Computed values

formula & space group & method & result \\
\hline
C$_8$H$_{14}$O$_4$ & No. 14 & r2SCAN+rVV10 & electron density-of-states effective mass 11 m0; effective density of states in the conduction band at 300 K 9.1e+20 cm^-3; energy offset of the second conduction band from the first 0.00 eV; hole mass 32 m0; density of states effective mass of holes 19 m0; effective density of states in the valence band at 300 K 2e+21 cm^-3 \\
C$_{24}$H$_{40}$N$_2$O$_4$ & No. 2 & r2SCAN+rVV10 & electron density-of-states effective mass 13 m0; effective density of states in the conduction band at 300 K 1.2e+21 cm^-3; energy offset of the second conduction band from the first 1.06 eV; hole mass 16 m0; density of states effective mass of holes 9.0 m0; effective density of states in the valence band at 300 K 6.8e+20 cm^-3 \\
BaAuTeF & P4/nmm & r2SCAN+rVV10 & electron density-of-states effective mass 0.53 m0; effective density of states in the conduction band at 300 K 9.6e+18 cm^-3; energy offset of the second conduction band from the first 0.37 eV; hole mass 0.60 m0; density of states effective mass of holes 2.2 m0; effective density of states in the valence band at 300 K 8e+19 cm^-3 \\
RaRu$_2$O$_6$ & No. 162 & DFT-r2SCAN & electron density-of-states effective mass 7.5 m0; effective density of states in the conduction band at 300 K 5.1e+20 cm^-3; energy separation to the next conduction band of the same spin 0.21 eV; hole mass 1.2 m0; density of states effective mass of holes 2.1 m0; effective density of states in the valence band at 300 K 7.4e+19 cm^-3 \\
CsAg$_3$Cl$_4$ & No. 65 & r2SCAN+rVV10 & electron density-of-states effective mass 0.41 m0; effective density of states in the conduction band at 300 K 6.7e+18 cm^-3; energy offset of the second conduction band from the first 1.81 eV; hole mass 0.91 m0; density of states effective mass of holes 2.2 m0; effective density of states in the valence band at 300 K 8.1e+19 cm^-3 \\
KBaHI$_2$ & No. 129 & r2SCAN+rVV10 & electron density-of-states effective mass 1.0 m0; effective density of states in the conduction band at 300 K 2.5e+19 cm^-3; energy offset of the second conduction band from the first 0.55 eV; hole mass 3.6 m0; density of states effective mass of holes 7.3 m0; effective density of states in the valence band at 300 K 5e+20 cm^-3 \\
AgBe₄SbO₇ & P6₃mc & DFT-r2SCAN & electron density-of-states effective mass 0.39 m0; effective density of states in the conduction band at 300 K 6e+18 cm^-3; energy offset of the second conduction band from the first 0.67 eV; hole mass 3.1 m0; density of states effective mass of holes 20 m0; effective density of states in the valence band at 300 K 2.2e+21 cm^-3 \\
K$_3$NpO$_2$F$_5$ & No. 88 & DFT-r2SCAN & electron density-of-states effective mass 33 m0; effective density of states in the conduction band at 300 K 4.8e+21 cm^-3; energy separation to the next conduction band of the same spin 0.00 eV; E$_{CBM}$(opposite spin) − E$_{CBM}$ 0.18 eV; density of states effective mass of holes 34 m0; effective density of states in the valence band at 300 K 5e+21 cm^-3 \\
Ca$_2$TiTaO$_6$ & No. 12 & r2SCAN+U & electron density-of-states effective mass 1.1 m0; effective density of states in the conduction band at 300 K 3e+19 cm^-3; energy separation to the next conduction band of the same spin 0.11 eV; hole mass 3.1 m0; density of states effective mass of holes 7.4 m0; effective density of states in the valence band at 300 K 5.1e+20 cm^-3 \\
NiV2O6 & P42/mnm & r2SCAN+U & electron density-of-states effective mass 2.1 m0; effective density of states in the conduction band at 300 K 7.7e+19 cm^-3; energy separation to the next conduction band of the same spin 0.06 eV; hole mass 2.7 m0; density of states effective mass of holes 4.4 m0; effective density of states in the valence band at 300 K 2.3e+20 cm^-3 \\
Na$_2$CaZnAs$_2$ & No. 26 & DFT-r2SCAN & electron density-of-states effective mass 0.11 m0; effective density of states in the conduction band at 300 K 8.9e+17 cm^-3; energy offset of the second conduction band from the first 0.82 eV; hole mass 0.53 m0; density of states effective mass of holes 1.7 m0; effective density of states in the valence band at 300 K 5.7e+19 cm^-3 \\
CsNa2LiF4 & Cmcm & DFT-r2SCAN & electron density-of-states effective mass 0.54 m0; effective density of states in the conduction band at 300 K 1e+19 cm^-3; energy offset of the second conduction band from the first 0.95 eV; hole mass 6.5 m0; density of states effective mass of holes 17 m0; effective density of states in the valence band at 300 K 1.8e+21 cm^-3 \\
Hf2ON2 & P1 & DFT-r2SCAN & electron density-of-states effective mass 0.66 m0; effective density of states in the conduction band at 300 K 1.4e+19 cm^-3; energy offset of the second conduction band from the first 0.63 eV; hole mass 2.4 m0; density of states effective mass of holes 4.5 m0; effective density of states in the valence band at 300 K 2.4e+20 cm^-3 \\
C$_{12}$H$_{20}$Cl$_2$ORuS & No. 2 & r2SCAN+rVV10 & electron density-of-states effective mass 5.3 m0; effective density of states in the conduction band at 300 K 3.1e+20 cm^-3; energy offset of the second conduction band from the first 0.11 eV; hole mass 13 m0; density of states effective mass of holes 7.7 m0; effective density of states in the valence band at 300 K 5.3e+20 cm^-3 \\
CsLaCoCl$_6$ & No. 5 & r2SCAN+U+rVV10 & electron density-of-states effective mass 15 m0; effective density of states in the conduction band at 300 K 1.5e+21 cm^-3; energy separation to the next conduction band of the same spin 0.59 eV; E$_{CBM}$(opposite spin) − E$_{CBM}$ 1.26 eV; hole mass 12 m0; density of states effective mass of holes 8.8 m0 \\
monoclinic Na$_3$YCl$_6$ & - & r2SCAN+rVV10 & electron density-of-states effective mass 14 m0; effective density of states in the conduction band at 300 K 1.2e+21 cm^-3; energy offset of the second conduction band from the first 0.00 eV; hole mass 4.1 m0; density of states effective mass of holes 4.8 m0; effective density of states in the valence band at 300 K 2.7e+20 cm^-3 \\
CsRbOsF$_6$ & No. 149 & DFT-r2SCAN & electron density-of-states effective mass 22 m0; effective density of states in the conduction band at 300 K 2.6e+21 cm^-3; energy separation to the next conduction band of the same spin 0.00 eV; E$_{CBM}$(opposite spin) − E$_{CBM}$ 2.15 eV; density of states effective mass of holes 17 m0; effective density of states in the valence band at 300 K 1.7e+21 cm^-3 \\
Ba2PN3 & P-1 & DFT-r2SCAN & electron density-of-states effective mass 1.1 m0; effective density of states in the conduction band at 300 K 3e+19 cm^-3; energy offset of the second conduction band from the first 0.01 eV; hole mass 2.2 m0; density of states effective mass of holes 3.8 m0; effective density of states in the valence band at 300 K 1.8e+20 cm^-3 \\
MgH4S2I2 & Cmm2 & r2SCAN+rVV10 & electron density-of-states effective mass 1.8 m0; effective density of states in the conduction band at 300 K 5.8e+19 cm^-3; energy offset of the second conduction band from the first 0.01 eV; hole mass 0.99 m0; density of states effective mass of holes 1.2 m0; effective density of states in the valence band at 300 K 3.5e+19 cm^-3 \\
Ag$_2$Cu$_2$NpS$_4$ & No. 12 & DFT-r2SCAN & electron density-of-states effective mass 5.4 m0; effective density of states in the conduction band at 300 K 3.2e+20 cm^-3; energy separation to the next conduction band of the same spin 0.10 eV; hole mass 0.75 m0; density of states effective mass of holes 1.1 m0; effective density of states in the valence band at 300 K 3e+19 cm^-3 \\
monoclinic TmO(OH) & - & DFT-r2SCAN & electron density-of-states effective mass 0.45 m0; effective density of states in the conduction band at 300 K 7.6e+18 cm^-3; energy offset of the second conduction band from the first 0.53 eV; hole mass 1.5 m0; density of states effective mass of holes 2.5 m0; effective density of states in the valence band at 300 K 9.7e+19 cm^-3 \\
Ni$_2$Sc$_2$O$_7$ & No. 227 & r2SCAN+U & electron density-of-states effective mass 1.6 m0; effective density of states in the conduction band at 300 K 5.2e+19 cm^-3; energy offset of the second conduction band from the first 0.00 eV; hole mass 1.5 m0; density of states effective mass of holes 4.6 m0; effective density of states in the valence band at 300 K 2.5e+20 cm^-3 \\
ZnIn$_2$SnSb$_4$ & No. 121 & r2SCAN+rVV10 & electron density-of-states effective mass 0.014 m0; effective density of states in the conduction band at 300 K 4.3e+16 cm^-3; energy offset of the second conduction band from the first 1.06 eV; hole mass 0.30 m0; density of states effective mass of holes 0.81 m0; effective density of states in the valence band at 300 K 1.8e+19 cm^-3 \\
CaP2O6 & P21/c & DFT-r2SCAN & electron density-of-states effective mass 0.56 m0; effective density of states in the conduction band at 300 K 1e+19 cm^-3; energy offset of the second conduction band from the first 0.30 eV; hole mass 9.6 m0; density of states effective mass of holes 14 m0; effective density of states in the valence band at 300 K 1.3e+21 cm^-3 \\